Ho2ReB6 (Pbam), (010) surface, ending in B over HoB by r2SCAN => E_vac − E_F 3.5 eV
GdCo2Ge2 (I4/mmm), (001) surface, top layer Gd, then Ge by r2SCAN => E_vac − E_F 2.8 eV
Ta3WRu (Cmcm), (151) surface by r2SCAN => E_vac − E_F 4.7 eV
Y3PdCu2 (P4/mmm), (101) surface, 9.8 Å film by r2SCAN => E_vac − E_F 3.5 eV
BaPt2Sn2 (P21/m), (100) surface, ending in Sn over Pt by r2SCAN => E_vac − E_F 3.7 eV
La3ZnO (Imma), (011) surface, top layer a half-occupied layer of O, then La by r2SCAN+rVV10 => E_vac − E_F 3.1 eV
ScIr2Ga (P4/mmm), (100) surface, top layer ScIr, then IrGa by r2SCAN => E_vac − E_F 4.3 eV
CrAu4 (I4/m), (101) surface, top layer Au, then Au and Cr by r2SCAN => E_vac − E_F 4.9 eV
Sr2PtCuP2 (P-6m2), (10-12) surface, top layer PtP, then 2 Sr by r2SCAN => E_vac − E_F 3.7 eV
PdAuF4 (C2/c), (001) surface, top layer a half-occupied layer of Au, then F by r2SCAN => E_vac − E_F 6.6 eV
BaAuSn3 (I4mm), (112) surface, top layer Sn, then BaSn2 by r2SCAN => E_vac − E_F 3.8 eV
YRhGe (Pnma), (110) surface, 9.1 Å thick film by HSE06 => E_vac − E_F 3.5 eV
KBi2 (Fd-3m), (311) surface by r2SCAN => E_vac − E_F 3.3 eV
La2Ti3VO10 (I-4m2), (103) surface, top layer O, then Ti2O2 by r2SCAN => E_vac − E_F 3.8 eV
Pd2ZrIn (Fm-3m), (111) surface, ending in Pd over Zr by r2SCAN => E_vac − E_F 4.3 eV
NiBi4 (P4/nbm), (100) surface, 9.7 Å thick film by LDA => E_vac − E_F 3.8 eV